First-principles data

At the PET-OMAD-S (machine-learned potential) level, Pd10CdIn [C2/m] shows a compression modulus of 174 GPa.

According to r2SCAN+rVV10, BaNiIn [P21/m] has a closest Ni–Ni contact distance of 2.51 angstrom, a shortest Ni–In bond length of 2.64 angstrom and a shortest Ba–Ni bond length of 2.85 angstrom.

According to DFT (r2SCAN), Ba3Co4Ge4 [I-43m] has a net spin moment of 0.2 μB per atom.

At the hybrid DFT (HSE06) level, BaY2Se3 [P-3m1] (ordered P-3m1 structure) shows a mean density of states in a window of roughly ±0.4 eV centred on E_F of 0.334 states/eV per atom.

At the DFT (r2SCAN) level, W6Mn6C [Fd-3m] shows a mean atoms-in-molecules (AIM) charge on W of 0.33 e, a mean atoms-in-molecules (AIM) charge on Mn of -0.03 e and a mean atoms-in-molecules (AIM) charge on C of -1.74 e.

According to DFT (r2SCAN), iron diboride [Pmmn] has a mean atoms-in-molecules (AIM) charge on Fe of 0.41 e and a mean atoms-in-molecules (AIM) charge on B of -0.21 e.

According to r2SCAN+rVV10, HgGa4As4Se [R3m] (absolute temperature 600 K) has a κ_L of 1.8 W m-1 K-1, a phonon thermal conductivity of the isotopically pure crystal of 1.8 W m-1 K-1, a lattice thermal conductivity κ_L for 100 nm grains of 1.6 W m-1 K-1, a thermal diffusivity α (lattice only) of 1.0 mm²/s, a C_V/V of 1.73 MJ/(m³ K) and a heat-capacity-weighted mean anharmonic linewidth relative to frequency (%) of 7.4.

According to r2SCAN+U, Ba3La2Cr2Ti3O15 [Cmmm] has a maximum spin moment within an atomic sphere of 2.34 μ_B.